First-principles data

We ran r²SCAN on La2CuAsS5 (Cmc21) and found that its elastic constant (C44) is 30.7 GPa, its elastic constant (C55) is 7.8 GPa and its elastic constant (C66) is 9.5 GPa.

We ran r²SCAN+U on NiZnGeO4 (P4_122, no. 91) and found that its elastic constant (C11) is 329 GPa, its elastic constant (C12) is 105 GPa, its elastic constant (C13) is 155 GPa, its elastic constant (C33) is 255 GPa, its elastic constant (C44) is 107 GPa and its elastic constant (C66) is 56.2 GPa.